Simulation summary

Q: What does r2SCAN give for ZrFeSb (space group F-43m)?
A: The density is 7.59 g/cm³, the energy above competing phases is 118 meV/atom, the cohesive energy is 4.71 eV/atom and the states at Fermi level is 0.38 per eV per atom.

Q: What does r2SCAN+rVV10 give for amorphous Al70Mg24Y6 oxide (remark: a learned potential made the glass)?
A: The density is 3.24 g/cm³.

Task: estimate the r2SCAN+U result for In2FeMnO6 (space group Ibca, no. 73).
Answer: density 6.10 g/cm³ and energy above competing phases 52 meV/atom

Task: estimate the r2SCAN+D3(BJ) result for NbSeS (space group P3m1) (3 + 3 superlattice).
Answer: density 5.461 g/cm³, mean distance to the nearest neighbour 2.527 Å, lattice constant a 3.394 Å, lattice constant c 18.64 Å, mean distance from Se to its 3 nearest neighbours 2.592 Å and mean distance from S to its 3 nearest neighbours 2.479 Å

Task: estimate the r2SCAN+rVV10 result for NbAsO3 (space group P-1, no. 2).
Answer: density 5.05 g/cm³, energy above competing phases 48 meV/atom, cohesive energy 5.90 eV/atom and states at Fermi level 0.04 per eV per atom

Q: What does r2SCAN+rVV10 give for C5H4Cl2Cu3N3 (space group P21/m, no. 11)?
A: The density is 2.97 g/cm³.

Task: estimate the r2SCAN+D4 result for C16H17O2N (space group P21, no. 4).
Answer: density 1.40 g/cm³ and energy above competing phases 176 meV/atom

Task: estimate the r2SCAN+rVV10 result for 2H-NbS2 (space group P63/mmc, no. 194).
Answer: density 4.37 g/cm³ and energy above competing phases 1 meV/atom
Measurements on NbS2 (P63/mmc) find a density of 4.41 g/cm³ (hexagonal).

Task: estimate the r2SCAN+rVV10 result for BiSbTe2S (space group R3m).
Answer: density 6.63 g/cm³, energy above competing phases 5 meV/atom and cohesive energy 2.95 eV/atom

Task: estimate the r2SCAN result for RhMoSi (space group Pnma, no. 62).
Answer: density 9.01 g/cm³, cohesive energy 5.83 eV/atom and states at Fermi level 0.249 per eV per atom

Task: estimate the r2SCAN result for Fe3Si (space group Pm-3m, no. 221).
Answer: density 6.98 g/cm³, energy above competing phases 14 meV/atom, cohesive energy 4.87 eV/atom and states at Fermi level 0.48 per eV per atom
Experiment gives Fe3Si (Fm-3m) a density of 7.24 g/cm³ (X-ray).

Task: estimate the r2SCAN result for Mn3ScSi (space group Pm, no. 6).
Answer: density 4.99 g/cm³, energy above competing phases 42 meV/atom, cohesive energy 4.04 eV/atom and states at Fermi level 0.69 per eV per atom

Q: What does r2SCAN give for Pd7Nb (space group Cmmm, no. 65)?
A: The density is 11.51 g/cm³, the energy above competing phases is 11 meV/atom, the cohesive energy is 4.69 eV/atom and the states at Fermi level is 0.48 per eV per atom.

Q: What does r2SCAN give for ordered Mg0.5Zn0.5Se0.75S0.25 (space group C2, no. 5)?
A: The density is 3.945 g/cm³, the mean distance to the nearest neighbour is 2.421 Å, the lattice constant a is 12.76 Å, the lattice constant b is 5.746 Å, the lattice constant c is 5.755 Å and the β of the conventional cell is 116.5 °.

Q: What does r2SCAN+rVV10 give for ZrZn3S5 (space group Pmn21, no. 31) (NSP calculation)?
A: The density is 4.07 g/cm³ and the cohesive energy is 4.15 eV/atom.

Task: estimate the r2SCAN+rVV10 result for Ga15Ge9As20Te56 glass (remark: a learned potential made the glass).
Answer: density 5.29 g/cm³

Q: What does r2SCAN give for Co7Ti (space group Fm-3m, no. 225)?
A: The density is 8.44 g/cm³, the cohesive energy is 4.77 eV/atom and the states at Fermi level is 0.49 per eV per atom.

Task: estimate the r2SCAN result for CeGa2 (space group P6/mmm).
Answer: density 6.83 g/cm³, energy above competing phases 11 meV/atom and cohesive energy 3.94 eV/atom

Q: What does r2SCAN give for Zr2NiCu (space group P21/m)?
A: The density is 7.44 g/cm³, the energy above competing phases is 15 meV/atom, the cohesive energy is 5.28 eV/atom and the states at Fermi level is 0.60 per eV per atom.

Q: What does r2SCAN+rVV10 give for SnCdAg2SeS3 (space group Pc, no. 7)?
A: The density is 5.16 g/cm³, the energy above competing phases is 17 meV/atom and the cohesive energy is 3.31 eV/atom.

Task: estimate the r2SCAN result for Hf5Si3 (space group P63/mcm, no. 193).
Answer: density 11.06 g/cm³, energy above competing phases 38 meV/atom, cohesive energy 6.51 eV/atom and states at Fermi level 0.36 per eV per atom
As measured, it has a density of 10.83 g/cm³ (Mn5Si3 type).

Q: What does HSE06 give for CuAsTe (space group Pnma, no. 62)?
A: The density is 5.89 g/cm³ and the energy above competing phases is -3 meV/atom.

Task: estimate the PBEsol result for Al6Cu2Nb (space group Fmmm, no. 69).
Answer: density 4.747 g/cm³, mean distance to the nearest neighbour 2.596 Å, lattice constant a 4.356 Å, lattice constant b 9.226 Å, lattice constant c 13.30 Å and mean distance from the Cu site to its 14 nearest neighbours 2.871 Å

Q: What does r2SCAN+rVV10 give for BeGaAsTe (space group Pmn21)?
A: The density is 5.21 g/cm³, the energy above competing phases is 11 meV/atom and the cohesive energy is 3.56 eV/atom.

Task: estimate the r2SCAN result for ZnNi2Ce2 (space group Immm, no. 71).
Answer: density 8.24 g/cm³

Task: estimate the r2SCAN+rVV10 result for Cs2HgSiTe4 (space group P-1).
Answer: density 5.15 g/cm³ and cohesive energy 2.82 eV/atom

Task: estimate the r2SCAN result for Ti3Mg2 (space group R-3m).
Answer: density 3.382 g/cm³, mean distance to the nearest neighbour 2.867 Å, lattice constant a 4.741 Å, lattice constant c 14.54 Å and mean distance from the Mg site to its 14 nearest neighbours 3.100 Å

Q: What does r2SCAN give for Mo2ZrO6 (space group P21/c, no. 14)?
A: The density is 6.05 g/cm³, the energy above competing phases is 27 meV/atom, the cohesive energy is 6.40 eV/atom and the states at Fermi level is 0.11 per eV per atom.

Q: What does r2SCAN+rVV10 give for ZrPbO4 (space group Cmmm, no. 65)?
A: The density is 7.51 g/cm³, the energy above competing phases is 46 meV/atom and the cohesive energy is 5.78 eV/atom.

Task: estimate the r2SCAN+rVV10 result for As5Sb31Te64 glass (remark: a learned potential made the glass).
Answer: density 5.890 g/cm³, Young's modulus 21.925 GPa, mean coordination 2.687, mean bond length 2.887 Å and formation energy 0.027 eV/atom

Q: What does r2SCAN give for GaZn2Ti5 (space group I4/mmm, no. 139)?
A: The density is 5.76 g/cm³, the energy above competing phases is 12 meV/atom, the cohesive energy is 3.94 eV/atom and the states at Fermi level is 0.64 per eV per atom.

Task: estimate the HSE06 result for Rh2HgZnIn4 (space group P42/m).
Answer: density 9.01 g/cm³ and energy above competing phases -8 meV/atom